Computed values

When CaPtAg in Imma is calculated with DFT (r2SCAN), the states at the Fermi level is 0.31 per eV per atom.
We ran DFT (r2SCAN) on YPtZn in Cmcm, orthorhombic and found that its states at the Fermi level is 0.46 per eV per atom.